Simulation summary

r²SCAN+rVV10 predicts that Im-3m Ir3Ge7(100) on P63/mmc C(0001) has a work of separation of 0.318 J/m², a shortest distance across of 2.33 Å and a contact potential of 0.331 eV.
r²SCAN+rVV10 gives C₂₄H₁₈CuN₂O₈ (#2) a shear modulus of 7.5 GPa, a Young's modulus of 19.9 GPa, a Poisson ratio of 0.32, a density of 1.61 g/cm³, a hydrostatic bulk modulus of 11.9 GPa and a universal anisotropy index of 22.
r²SCAN gives Co₃SrSi₇ (#167) an interband ε2 (0.5 eV) of 18, an interband ε2 (0.75 eV) of 17, an interband ε2 (1 eV) of 15, an interband ε2 (1.25 eV) of 23, an interband ε2 (1.5 eV) of 22 and an interband ε2 (2 eV) of 21.
GGA-PBEsol predicts that Ga₄Rh₂Mn (#123) has a density of states within about 0.4 eV of the Fermi level of 0.503 states/eV per atom, a shear modulus (Hill average) of 54.17 GPa, a Young's modulus (Hill average) of 145.2 GPa, an elastic constant C11 of 247.3 GPa, an elastic constant C12 of 77.54 GPa and an elastic constant C13 of 126.4 GPa.
r²SCAN gives Ho12Pt7In (I4/mcm) a field gradient Vzz (In) of 8.93 ×10²¹ V/m², a field gradient's asymmetry (In) of 0.00, a quadrupole coupling size (In) of 167 MHz and a highest NQR line (In) of 27.8 MHz.
r²SCAN predicts that FeCu5Al2 (P4/mmm) has a site moments (Fe) of 2.67 μB.
r²SCAN+rVV10 gives SnGeS3 (P21/c) an energy above hull of 0.0 meV/atom, a cohesive energy of 3.80 eV/atom, a density of 3.90 g/cm³ and a formation energy with spin-orbit coupling of -0.448 eV/atom. When it is measured, the density is 3.879 g/cm³ (monoclinic, calculated from X-ray cell).
r²SCAN+U+rVV10 predicts that Cu₃Te₂O₆F₂ (#12) has a calculated band gap of 1.84 eV.
HSE gives cubic potassium manganese fluoride(210) surface (MnF₂ termination above KF, from the bulk band edges) a surface electron affinity of 0.64 eV.
r²SCAN gives LaNi2SbAs (P4/nmm) a states at the Fermi level per eV per atom of its element (La 5d) of 0.29, a states at the Fermi level per eV per atom of its element (La 4f) of 0.075, a states at the Fermi level per eV per atom of its element (Ni 3d) of 0.44, a states at the Fermi level per eV per atom of its element (Sb 5s) of 0.016, a states at the Fermi level per eV per atom of its element (Sb 5p) of 0.28 and a states at the Fermi level per eV per atom of its element (As 4s) of 0.025.
r²SCAN+rVV10 predicts that Li2BiSbSe4 (P21/m) has a formation energy of -0.74 eV/atom.
HSE predicts that RbBiS₄C₄N₄ (#18) has an electronic permittivity of 3.85, a refractive index of 1.96, a birefringence of 0.331, a reflectance below the gap of 0.105 and an electronic polarisability of 33.7 Å³ per formula unit.
HSE predicts that CrPbCsF₆ (#74) has a calculated band gap of 4.82 eV.
GGA-PBEsol predicts that MgPbGeO4 (Pmc21) (on the lattice of CdPbGeO4) (remark: without LO-TO splitting) has a highest zone-center phonon of 502 cm-1.
r²SCAN+rVV10 gives BiTeSe (#12) a highest phonon frequency of 199 cm-1.
r²SCAN gives Cd₂MgO₃ (#9) (at 300 K) a frequency below which heat is carried in 100 nm grains (50%) of 55 cm-1 and a frequency below which heat is carried in 100 nm grains (90%) of 139 cm-1.
GGA-PBEsol gives Au₂Ca₃SrSb₂ (#115) a volume of 26.3 Å³/atom.
PBEsol+DMFT at 600 K with a fixed double counting gives Co₂Fe₈Si (#12) a magnetic ions' share of the states at the poorer edge of the gap by DMFT, taken as 0 if there is no gap or a wide band sets it of 0.00 % and a mean lasting moment of the Fe atoms by DMFT of 1.73 μB.
r²SCAN predicts that In₄Au₃MgBa₂ (#115) has a colour CIELAB (L*) of 81, a colour CIELAB (a*) of 3, a colour CIELAB (b*) of 11 and a colour CIELAB (C*) of 11.
r²SCAN predicts that Zn₁₅Ag₂La₂ (#166) has a plasma frequency of 3.79 eV, a rms Fermi velocity of 4.95 ×10⁵ m/s, a resistivity times mean free path of 18.5 ×10⁻¹⁶ Ω m², a lowest plasma frequency of 3.53 eV, a highest plasma frequency of 4.27 eV and a resistivity times mean free path along best axis of 15.0 ×10⁻¹⁶ Ω m².
r²SCAN predicts that InGa2 (Imma) has a volume of 21.1 Å³/atom.
r²SCAN gives Au₃AgSc₄ (#166) a states at the Fermi level per eV per atom of its element (Sc 3d) of 0.79, a states at the Fermi level per eV per atom of its element (Ag 4d) of 0.061 and a states at the Fermi level per eV per atom of its element (Au 5d) of 0.085.
r²SCAN predicts that Sn₃Mg₂Ca (#65) has an interband ε2 (0.5 eV) of 86, an interband ε2 (0.75 eV) of 51, an interband ε2 (1 eV) of 25, an interband ε2 (1.25 eV) of 14, an interband ε2 (1.5 eV) of 11 and an interband ε2 (2 eV) of 16.
r²SCAN+rVV10 with HSE06 band edges gives Ni incorporated on the Be sublattice in BeK₄P₂ (#166) (in the growth that favours it most) (remark: further charges may be stable) a formation energy with Fermi level in mid gap of 0.27 eV.
r²SCAN predicts that AgNi₃Y₂Si₄ (#115) has a permittivity at 633 nm (ε1) of -0.55 and a permittivity at 633 nm (ε2) of 13.
r²SCAN predicts that AgPd₂Y₈ (#12) has a states at the Fermi level per eV per atom of its element (Y 4d) of 1.06, a states at the Fermi level per eV per atom of its element (Pd 4d) of 0.17 and a states at the Fermi level per eV per atom of its element (Ag 4d) of 0.097.
r²SCAN+rVV10 gives In₂LaSb (#123) an interband ε2 (0.5 eV) of 78, an interband ε2 (0.75 eV) of 54, an interband ε2 (1 eV) of 42, an interband ε2 (1.25 eV) of 32, an interband ε2 (1.5 eV) of 29 and an interband ε2 (2 eV) of 15.
r²SCAN predicts that Pd₄Ca₃Ge₄ (#71) has a nearest neighbours (Ge–Ge) of 2.41 Å, a nearest neighbours (Pd–Ge) of 2.44 Å, a nearest neighbours (Ca–Ge) of 3.18 Å and a nearest neighbours (Ca–Pd) of 3.21 Å.
r²SCAN+rVV10 gives Hg₂CeI₈ (#12) a nearest neighbours (Hg–I) of 2.67 Å and a nearest neighbours (Ce–I) of 3.04 Å.
DD-r²SCANH with spin-orbit coupling gives TiSn2GeO6 (R3m) a calculated band gap of 2.11 eV.
r²SCAN predicts that NbRuGe (Ima2) has a resistivity times mean free path along worst axis of 59.6 ×10⁻¹⁶ Ω m².
r²SCAN predicts that Be2Al3BS8 (C2) has a volume of 17.8 Å³/atom.